Computed values

Q: What does DFT-r2SCAN give for Pb3CaO2Po2 in Imma?
A: The unit cell volume is 873.7 Å³ and the number of atoms in the cell is 32.